First-principles data

HSE gives Rb6Cl2IBr3 (C2, monoclinic) (remark: doubtful: it includes the strain energy of another functional's geometry) an energy of mixing from Rb3ClBr2 and Rb3ClI2 in the Immm structure of 3.318 meV/atom.